First-principles data

At the MACE-MPA-0 (machine-learned potential) level, CaSrSn2O6 (P4/mmm) shows a volume of the conventional unit cell of 136.7 Å³, a number of formula units Z of 1 and a volume per atom of 13.67 Å³.

According to PBE, Heusler Co2FeIn (Fm-3m, No. 225) has a cell volume of 213.3 Å³ and a number of formula units Z of 4.

According to PBEsol, BiGaS3 (R3c, No. 161) has a cell volume (hexagonal axes) of 655.6 Å³ and a number of atoms in the cell of 30.

According to PBEsol, Au2SiS3 (Cmc21, No. 36) has a unit-cell volume (Z = 4) of 555.3 Å³.

According to PET-OMat-S (machine-learned potential), Ga3AlP2As2 (I212121) has a volume of the conventional unit cell of 711.8 Å³ and a number of atoms in the cell of 32.

At the PBEsol level, SnPd2SeS2 (C2/m) shows a cell volume (24 atoms) of 462.4 Å³.

According to vdW-DF-cx, Cr3Si-type Nb3Al has a unit-cell volume of 136.8 Å³ and a number of atoms in the cell of 8.

According to HSE06, In2Ga3N3Bi2 (R3m, No. 160) has a volume of the conventional unit cell (hexagonal axes, 30 atoms) of 568.8 Å³.

At the r2SCAN+U+rVV10 level, AgMnBr4 (P21/c, No. 14) shows a cell volume V of 322.1 Å³ and a number of formula units Z of 2.

According to r2SCAN+rVV10, NaSr2CeS4 (P2/m, No. 10) has a unit cell volume of 205.8 Å³, a number of formula units Z of 1 and a volume per atom of 25.73 Å³.

At the r2SCAN+rVV10 level, OsSbSe (P21/c) shows a unit-cell volume (12 atoms) of 239.4 Å³.

According to r2SCAN, InIrLi2 (I4/mmm, No. 139) has a cell volume V (Z = 2) of 120.5 Å³ and a volume per atom of 15.07 Å³.

At the r2SCAN level, Ta5NbRe4 (P4/mmm) shows a cell volume V of 165.2 Å³ and a number of formula units Z of 1.

At the r2SCAN level, ScAgGa6 (Cmmm, No. 65) shows a volume of the conventional unit cell of 284.8 Å³ and a number of atoms in the cell of 16.

According to HSE06, BaMnNiSbAs (C2221, No. 20) (remark: doubtful) has a unit cell volume (Z = 4) of 487.1 Å³.

At the SevenNet-l3i5 (machine-learned potential) level, MgYNi2Ga2 (P-3m1, No. 164) shows a conventional cell volume of 101.2 Å³, a number of atoms in the cell of 6 and a volume per atom of 16.87 Å³.